DFT results

* Ba$_2$MgAs$_2$ (Cmc2$_1$, #36), point defect $\mathrm{La_{Ba}}$, site 4a at 0 0.04 0: DD-RSH-CAM (1+/0) CTL above the VBM 1.57 eV, (1+/0) CTL below the CBM 0.02 eV
* yavapaiite-type BaGe(PO$_4$)$_2$, point defect $\mathrm{V_{O}}$, site 4i at 0.32 0 0.88: DD-RSH-CAM (remark: further charges may be stable) (2+/0) CTL above the VBM 4.71 eV, (2+/0) CTL below the CBM 4.39 eV
* Ag$_2$In$_2$SeS$_3$ (C2, #5), point defect $\mathrm{V_{In}}$: HSE (1+/1-) CTL above the VBM 0.52 eV, (1+/1-) CTL below the CBM 0.83 eV, (1-/3-) CTL above the VBM 1.33 eV, (1-/3-) CTL below the CBM 0.01 eV
* YAM (YAM), point defect $\mathrm{Zr_{Y}}$, site 4e at 0.02 0.1 0.31: DD-RSH-CAM (remark: further charges may be stable) (1+/0) CTL above the VBM 6.53 eV, (1+/0) CTL below the CBM 1.17 eV, (0/1-) CTL above the VBM 6.83 eV, (0/1-) CTL below the CBM 0.88 eV
* h-boron nitride, $\mathrm{H_{i}}$-$\mathrm{N_{B}}$ associate: PBE0 (remark: at or just beyond a band edge in HSE06) (2+/1+) CTL above the VBM 0.19 eV, (2+/1+) CTL below the CBM 6.11 eV
* Ga$_5$As$_3$S$_3$ (Pmm2, #25), point defect $\mathrm{As_{S}}$, site 2h at 0.5 0.34 0.27: HSE (remark: further charges may be stable) (0/1-) CTL above the VBM 0.43 eV, (0/1-) CTL below the CBM 1.28 eV
* AgBiP$_2$S$_6$ (P$\bar{1}$, #2), point defect $\mathrm{N_{S}}$, site 2i at 0.32 0.3 0.03: HSE (remark: further charges may be stable) (0/1-) CTL above the VBM 0.05 eV, (0/1-) CTL below the CBM 1.86 eV
* Sr$_4$RhTaO$_8$ (Cmmm, #65), point defect $\mathrm{La_{Sr}}$, site 4i at 0 0.35 0: HSE (1+/0) CTL above the VBM 2.88 eV, (1+/0) CTL below the CBM 0.62 eV, (0/1-) CTL above the VBM 3.11 eV, (0/1-) CTL below the CBM 0.39 eV